First-principles data

With MS1, we obtain for Ba₂CaTaO₆ in C2/m a conventional cell volume of 312.4 Å³ and a number of formula units Z of 2.